First-principles data

monoclinic AgGe$_3$Te$_4$ (space group Pm, #6)
functional: r2SCAN+rVV10
cell volume (Z = 1): 205.8 Å³
volume per atom: 25.72 Å³

CuAu-ordered Ga2PAs (space group P-4m2)
functional: PBE
cell volume: 88.94 Å³
number of formula units Z: 1
volume per atom: 22.24 Å³

rhombohedral Y(OH)$_3$ (space group R3c, #161)
functional: r2SCAN+rVV10
cell volume (hexagonal axes): 440.6 Å³
number of formula units Z: 6

SrMgPd (space group Pnma)
functional: r2SCAN
cell volume (12 atoms): 299.4 Å³

RaCd2As2 (space group P-3m1)
functional: PET-MAD-S 1.6 (machine-learned potential)
cell volume: 145.7 Å³
number of atoms in the cell: 5

MgCdPt4Ga2 (space group Cmmm)
functional: MACE-MPA-0 (machine-learned potential)
cell volume: 252.1 Å³
number of formula units Z: 2

cubic ordered LaSb$_{0.25}$As$_{0.75}$ (space group Pm-3m, #221)
functional: AM05
cell volume (8 atoms): 240.6 Å³

tetragonal NbAuIn$_2$ (space group P4/mmm, #123)
functional: PBEsol
cell volume: 75.45 Å³
number of atoms in the cell: 4

rhombohedral Ba$_2$YSbO$_6$ (space group R-3, #148)
functional: SevenNet-l3i5+D3(BJ) (machine-learned potential)
cell volume (hexagonal axes, 30 atoms): 456.7 Å³

monoclinic ordered CdSiSb$_{0.5}$As$_{1.5}$ (space group C2, #5)
functional: r2SCAN+rVV10
cell volume: 402.2 Å³
number of atoms in the cell: 16

trigonal TaWGe (space group P3m1, #156)
functional: PBEsol
cell volume (Z = 1): 50.83 Å³
volume per atom: 16.94 Å³

monoclinic InAl$_7$N$_5$As$_2$P (space group Pm, #6)
functional: MACE-MPA-0 (machine-learned potential)
cell volume (Z = 1): 239.3 Å³

orthorhombic Cs$_4$Cu$_3$Ag (space group Pmm2, #25)
functional: vdW-DF-cx
cell volume: 299.5 Å³
number of formula units Z: 1

L12 Cu3Au (space group Pm-3m)
functional: PBEsol
cell volume (Z = 1): 51.21 Å³

hexagonal ordered Ba$_{0.125}$Sr$_{0.125}$Ca$_{0.75}$ (space group P-6m2, #187)
functional: r2SCAN
cell volume: 380.0 Å³
number of atoms in the cell: 8

tetragonal MnNb$_2$Rh$_3$ (space group P4/mmm, #123)
functional: r2SCAN+rVV10
remark: not the ground state
cell volume (6 atoms): 90.15 Å³
volume per atom: 15.02 Å³